DFT results

HSE06+D3 predicts that auricupride (Cu$_{3}$Au) has a conventional cell volume of 50.36 Å³ and a number of formula units Z of 1.
DFT-LDA predicts that trigonal MgZn$_{5}$S$_{6}$ in P3m1 has a cell volume (Z = 1) of 230.4 Å³.
r²SCAN+rVV10 predicts that rhombohedral Li$_{9}$Zn$_{2}$Si$_{4}$ in R3m has a unit cell volume (hexagonal axes) of 667.4 Å³ and a number of atoms in the cell of 45.
TM predicts that tetragonal Sc$_{2}$MoO$_{6}$ in I-42m has a volume of the conventional unit cell (18 atoms) of 220.3 Å³ and a volume per atom of 12.24 Å³.
HSE gives tetragonal Zr$_{5}$TiSn$_{2}$ in I4/mmm a conventional cell volume (16 atoms) of 344.0 Å³.
r²SCAN predicts that monoclinic CrCoSi$_{2}$ in P2$_{1}$ has a unit cell volume of 90.40 Å³, a number of formula units Z of 2 and a volume per atom of 11.30 Å³.
HSE predicts that monoclinic YScTa$_{2}$Ir$_{4}$Sb$_{4}$ in Pm has a unit-cell volume (Z = 1) of 247.6 Å³.
MACE-MPA-0+D3(BJ) (machine-learned potential) predicts that trigonal Al$_{6}$N$_{2}$P$_{3}$As in P3m1 has a volume of the unit cell (12 atoms) of 204.1 Å³ and a volume per atom of 17.01 Å³.
MACE-MPA-0 (machine-learned potential) gives orthorhombic La$_{3}$ScO$_{6}$ in Amm2 a volume of the conventional unit cell (20 atoms) of 319.3 Å³ and a volume per atom of 15.97 Å³.
r²SCAN gives Hf2TeO6 in P21 a conventional cell volume of 237.1 Å³ and a number of atoms in the cell of 18.
r²SCAN+rVV10 predicts that Cs4TeS5 in P1 has a unit cell volume (20 atoms) of 690.2 Å³.
HISS predicts that tetragonal TiV$_{3}$N in P4/mmm has a cell volume V (Z = 1) of 61.23 Å³.
r²SCAN+rVV10 gives ZrNiH in Cmcm a conventional cell volume (12 atoms) of 135.8 Å³ and a volume per atom of 11.32 Å³.
HSEsol predicts that RbOs2O6 in Fd-3m has a unit cell volume of 1012 Å³ and a number of formula units Z of 8.
GGA-PBEsol gives monoclinic Ge$_{2}$HfZrO$_{6}$ in Pm a unit cell volume of 140.0 Å³ and a number of formula units Z of 1.
DFT-LDA gives tetragonal MgScNS in P4/mmm a volume of the conventional unit cell of 54.66 Å³, a number of formula units Z of 1 and a volume per atom of 13.66 Å³.
GGA-PBE predicts that ScGaAl2N4 in P4mm has a volume of the unit cell of 77.39 Å³ and a number of atoms in the cell of 8.
PET-MAD-S 1.6 (machine-learned potential) gives Sc3Ir2Ga4 in C2/m a volume of the conventional unit cell (Z = 2) of 305.9 Å³ and a volume per atom of 17.00 Å³.
r²SCAN+D3(BJ)-ATM gives orthorhombic TiNb$_{5}$Ge$_{2}$ in Amm2 a unit cell volume (16 atoms) of 267.4 Å³.
r²SCAN+rVV10 predicts that monoclinic CdZnS$_{2}$ in P2/m has a unit cell volume of 180.6 Å³ and a number of formula units Z of 2.
GGA-PBEsol gives hexagonal BaAuIn in P-6m2 a unit cell volume of 89.34 Å³ and a number of atoms in the cell of 3.
SevenNet-l3i5 (machine-learned potential) gives rhombohedral Rh$_{4}$CuAl$_{3}$ in R-3m a unit cell volume (hexagonal axes, Z = 3) of 322.2 Å³ and a volume per atom of 13.43 Å³.
PET-OMAD-S (machine-learned potential) predicts that orthorhombic Ru$_{2}$In$_{3}$Pb in Fmmm has a conventional cell volume of 513.1 Å³, a number of formula units Z of 4 and a volume per atom of 21.38 Å³.
r²SCAN gives orthorhombic CdPbAs$_{2}$ in Ama2 a volume of the unit cell of 963.0 Å³ and a number of formula units Z of 8.
MACE-MPA-0+D3(BJ) (machine-learned potential) predicts that InAl2GaP3Sb in Pm has a cell volume of 187.6 Å³ and a number of formula units Z of 1.
r²SCAN predicts that CaCu2ZrO4 in P2/c has a unit cell volume of 230.1 Å³ and a number of formula units Z of 2.
LAK gives MgZn2P2 in P-3m1 a cell volume of 88.45 Å³ and a number of formula units Z of 1.
GGA-PBEsol predicts that rhombohedral Zr$_{3}$Ge$_{3}$N$_{8}$ in R3 has a cell volume V (hexagonal axes, Z = 3) of 523.6 Å³ and a volume per atom of 12.47 Å³.
GAM gives trigonal SrSiBi$_{2}$O$_{8}$ in P-3 a unit-cell volume of 179.5 Å³ and a number of atoms in the cell of 12.
GGA-PBEsol predicts that In2PBi in I-42d has a unit cell volume (16 atoms) of 494.7 Å³ and a volume per atom of 30.92 Å³.
GGA-PBEsol gives tetragonal YLuSn in P4/nmm a volume of the conventional unit cell of 161.8 Å³, a number of formula units Z of 2 and a volume per atom of 26.96 Å³.
PET-MAD-S 1.6 (machine-learned potential) predicts that hexagonal Ta$_{4}$Cu$_{3}$ in P6/mmm has a cell volume (7 atoms) of 106.3 Å³.